DFT results

Calculations on HfTi2Ru (P4/mmm, No. 123) with TM yield a density of electronic states g(E) within roughly 0.2 eV on either side of the Fermi level of 1.059 states/eV per atom and an average Fermi velocity of 3.055 10⁵ m/s.

Calculations on NbPd (P4/nmm, No. 129) with GGA-PBEsol yield a density of electronic states g(E) within roughly 0.2 eV on either side of the Fermi level of 0.783 states/eV per atom, an average Fermi velocity of 3.667 10⁵ m/s, a stiffness matrix element C11 of 226.9 GPa, a stiffness matrix element C12 of 249.2 GPa, a stiffness matrix element C13 of 154.8 GPa and a stiffness matrix element C33 of 298.4 GPa.

With WC, we obtain for LiVPt2 (P4/mmm, No. 123) a density of electronic states g(E) within roughly 0.2 eV on either side of the Fermi level of 0.690 states/eV per atom and an average Fermi velocity of 4.603 10⁵ m/s.

With r2SCAN meta-GGA, we obtain for Ti3MoC3N (R3m, No. 160) a density of electronic states g(E) within roughly 0.2 eV on either side of the Fermi level of 0.364 states/eV per atom.

Calculations on a two-dimensional structure of Ni3GeTe2 (P63/mmc, No. 194) (1 layer thick) with DFT-LDA yield a density of electronic states g(E) within roughly 0.2 eV on either side of the Fermi level of 0.560 states/eV per atom.

Calculations on Ca2NbO4 (I4/mmm) with r2SCAN meta-GGA yield a density of electronic states g(E) within roughly 0.2 eV on either side of the Fermi level of 0.385 states/eV per atom.

Calculations on BaSrScTiO6 (F-43m, No. 216) with HSE06 hybrid DFT yield a density of electronic states g(E) within roughly 0.2 eV on either side of the Fermi level of 0.451 states/eV per atom.

Calculations on a (010) slab of Sc3As2 (Pnma, No. 62) (7.7-Å-thick slab) with LDA+SOC yield a density of electronic states g(E) within roughly 0.2 eV on either side of the Fermi level of 0.992 states/eV per atom.

With DFT-LDA, we obtain for Y2Ge3Si2 (C2/m) a density of electronic states g(E) within roughly 0.2 eV on either side of the Fermi level of 0.287 states/eV per atom.

With HSE06 hybrid DFT, we obtain for W5Ag (Cmmm, No. 65) a density of electronic states g(E) within roughly 0.2 eV on either side of the Fermi level of 0.537 states/eV per atom.

With WC, we obtain for Sc3Ru3Ge2Si (P-62m) a density of electronic states g(E) within roughly 0.2 eV on either side of the Fermi level of 0.304 states/eV per atom.

Calculations on Ti6CdSn (Pmm2) (on the lattice of Ti6InSn) with GGA-PBEsol yield a density of electronic states g(E) within roughly 0.2 eV on either side of the Fermi level of 0.983 states/eV per atom.

Calculations on MoCu3 (Pm-3n, No. 223) with GGA-PBEsol yield a density of electronic states g(E) within roughly 0.2 eV on either side of the Fermi level of 0.724 states/eV per atom, a spin polarization around the Fermi energy of -19.00 %, a largest local spin magnetic moment μ_spin of 1.757 μ_B and a relative energy vs. the Pmmn polymorph of 226.9 meV/atom.

Calculations on LaPdCuCd (R3m) with HSE06 hybrid DFT yield a density of electronic states g(E) within roughly 0.2 eV on either side of the Fermi level of 0.452 states/eV per atom and an average Fermi velocity of 6.346 10⁵ m/s.

With HSEsol+SOC, we obtain for La2LiAuIn4 (Amm2, No. 38) a density of electronic states g(E) within roughly 0.2 eV on either side of the Fermi level of 0.423 states/eV per atom.

With GGA-PBEsol, we obtain for the (10-10) surface of MgLaCu (P-62m) (13.2 Å film) a density of electronic states g(E) within roughly 0.2 eV on either side of the Fermi level of 1.069 states/eV per atom.

With HSE06 hybrid DFT, we obtain for Hg3S2Se (Immm, No. 71) a density of electronic states g(E) within roughly 0.2 eV on either side of the Fermi level of 0.237 states/eV per atom.

With r2SCAN meta-GGA, we obtain for PbCd2SnS4 (Pmmm, No. 47) a density of electronic states g(E) within roughly 0.2 eV on either side of the Fermi level of 0.139 states/eV per atom.

Calculations on W4Ru3 (R3m, No. 160) (at the lattice parameters of W4Mo3) with GGA-PBEsol yield a density of electronic states g(E) within roughly 0.2 eV on either side of the Fermi level of 0.927 states/eV per atom.

Calculations on Ta2AuMg (P4/mmm, No. 123) with HSEsol yield a density of electronic states g(E) within roughly 0.2 eV on either side of the Fermi level of 0.521 states/eV per atom, an average Fermi velocity of 6.185 10⁵ m/s, a GH of 59.46 GPa, a Young's modulus E in the Hill approximation of 157.0 GPa, a stiffness matrix element C11 of 276.6 GPa and a stiffness matrix element C12 of 72.30 GPa.

Calculations on MnAg5 (Amm2, No. 38) with HSE06 hybrid DFT (remark: not the ground state) yield a density of electronic states g(E) within roughly 0.2 eV on either side of the Fermi level of 0.274 states/eV per atom, a spin polarization around the Fermi energy of -11.05 % and a largest local spin magnetic moment μ_spin of 4.545 μ_B.

Calculations on Ga2NP (Pmma) with PBEsol+D3 (remark: doubtful: the cells may differ in a second way, such as a distortion that only some of them made, so their differences needn't come from the stated change) yield a density of electronic states g(E) within roughly 0.2 eV on either side of the Fermi level of 0.083 states/eV per atom.

With r2SCAN meta-GGA, we obtain for CrFeCoPb (F-43m) (on the lattice of CrFeCoGe) a density of electronic states g(E) within roughly 0.2 eV on either side of the Fermi level of 0.507 states/eV per atom, an average Fermi velocity of 2.709 10⁵ m/s, a spin polarization around the Fermi energy of 65.32 % and a largest local spin magnetic moment μ_spin of 2.035 μ_B.

With GGA-PBEsol, we obtain for NbWMo4 (Cmmm, No. 65) a density of electronic states g(E) within roughly 0.2 eV on either side of the Fermi level of 0.511 states/eV per atom, a GH of 120.1 GPa, a Young's modulus E in the Hill approximation of 313.8 GPa, a polarization-averaged intraband plasma energy of 7.391 eV, a ρ × λ (directional average) of 7.853 10⁻¹⁶ Ω m² and a Poisson's ratio from the Hill-averaged bulk and shear moduli of 0.307.

Calculations on a (311) slab of Cu3Ge (Pm-3m, No. 221) (5.5-Å-thick slab) with HSE06 hybrid DFT yield a density of electronic states g(E) within roughly 0.2 eV on either side of the Fermi level of 0.252 states/eV per atom.

With r2SCAN+SOC, we obtain for Al4N2AsSb (Pmm2, No. 25) a density of electronic states g(E) within roughly 0.2 eV on either side of the Fermi level of 0.192 states/eV per atom.

Calculations on Ca2Cu3Zn (R-3m, No. 166) with GGA-PBEsol yield a density of electronic states g(E) within roughly 0.2 eV on either side of the Fermi level of 0.494 states/eV per atom.

Calculations on LaIr (P63/mmc, No. 194) with HSEsol yield a density of electronic states g(E) within roughly 0.2 eV on either side of the Fermi level of 0.293 states/eV per atom and an average Fermi velocity of 5.501 10⁵ m/s.

With DFT-LDA, we obtain for CoPdGe2Si2 (R-3m, No. 166) a density of electronic states g(E) within roughly 0.2 eV on either side of the Fermi level of 0.301 states/eV per atom.

Calculations on InAl2NAs2 (Cm, No. 8) with MS-PBEl yield a density of electronic states g(E) within roughly 0.2 eV on either side of the Fermi level of 0.054 states/eV per atom.

With GGA-PBEsol, we obtain for Hf2GaO (R3m, No. 160) a density of electronic states g(E) within roughly 0.2 eV on either side of the Fermi level of 0.815 states/eV per atom and an average Fermi velocity of 2.338 10⁵ m/s.

With r2SCAN+rVV10, we obtain for LaNiO3 (P4/mbm, No. 127) a density of electronic states g(E) within roughly 0.2 eV on either side of the Fermi level of 0.117 states/eV per atom, a spin polarization around the Fermi energy of 99.43 % and a largest local spin magnetic moment μ_spin of 1.013 μ_B.